* chalcopyrite-type NaPN$_{2}$: a thermal average over PBEsol's bands (fitted to HSE06's, with spin-orbit coupling) conductivity effective mass of electrons 0.86 m_e